Computed values

- Cu2C2N3H2Br2 (space group #15): DFT-r2SCAN electron DOS mass m_de 14 m0, effective density of states for electrons at room temperature 1.3e+21 cm^-3, splitting between the lowest CB and the next like-spin CB 0.00 eV, hole effective mass m_p* 10 m0, valence-band density-of-states effective mass 11 m0, N_V (300 K) 9.7e+20 cm^-3
- C13H9BF2N2O (space group #9): r2SCAN+rVV10 electron DOS mass m_de 5.7 m0, effective density of states for electrons at room temperature 3.4e+20 cm^-3, ΔE to next CB 0.09 eV, hole effective mass m_p* 7.2 m0, valence-band density-of-states effective mass 7.2 m0, N_V (300 K) 4.8e+20 cm^-3